DFT results

crystal	space group	case	theory	remark	result
rhombohedral RhS2Br12	R-3m, #166	-	r²SCAN+rVV10	-	plasma frequency 1.14 eV; rms Fermi velocity 1.85 ×10⁵ m/s; resistivity times mean free path 81.7 ×10⁻¹⁶ Ω m²; lowest plasma frequency 1.06 eV; highest plasma frequency 1.18 eV; resistivity times mean free path along best axis 78.8 ×10⁻¹⁶ Ω m²
orthorhombic Hf2N2S	Immm, #71	Nb replacing Hf	r²SCAN with HSE06 band edges	-	unpaired electrons (charge +1) 0.00; unpaired electrons (charge 0) 1; unpaired electrons (charge -1) 2; unpaired electrons (charge -3) 0.00
Li4PdHfO6	C2	-	hybrid DFT (HSE06)	-	calculated band gap 3.55 eV
ZrSi (001) on top of HgCdO2 (100)	-	-	r²SCAN+rVV10 with HSE06 band edges	this method failed a lab check: a barrier's change between two metals on one substrate	electron barrier -0.13 eV; hole barrier 1.98 eV
tetragonal VTaAg6S8	P-4m2, #115	-	r²SCAN+rVV10 and r²SCAN	-	strongest Raman line 361 cm-1; strongest Raman line percent of area 22; strongest Raman line efficiency 820 ×10⁻⁹ per cm per sr; total Raman efficiency 3700 ×10⁻⁹ per cm per sr; mean electronic permittivity 4.99
Cu2ZrTeSeS	C2/m	-	DFT (r2SCAN)	-	electron density of states mass 1.3 m_e; effective density of conduction states at 300 K 3.7e+19 per cm³; distance to the next conduction band 0.46 eV; hole mass 0.64 m_e; hole density of states mass 1.0 m_e; effective density of valence states at 300 K 2.6e+19 per cm³
tetragonal InV2	I4/mmm, #139	-	DFT (r2SCAN)	-	net moment 0.00 μB per atom
SrMgAg5	I-4m2	-	DFT (r2SCAN)	-	density 7.471 g/cm³; mean distance to the nearest neighbour 2.841 Å; lattice constant a 7.266 Å; lattice constant c 5.484 Å; mean distance from the Ag site to its first shell of neighbours 3.014 Å